Simulation summary

When cubic ordered In₀.₂₅Ga₀.₇₅As (P-43m, No. 215) is calculated with derived from HSE06, and from the study of doping limits (r2SCAN+rVV10, against HSE06's band edges), the span between the two doping limits is 2.28 eV.
When Ga4SbP3 (Amm2) is calculated with derived from HSE06, and from the study of doping limits (r2SCAN+rVV10, against HSE06's band edges), the span between the two doping limits is 2.27 eV.